Computed values

rSCAN predicts that PtS in P42/mmc has a volume of the unit cell (Z = 2) of 74.62 Å³ and a volume per atom of 18.66 Å³.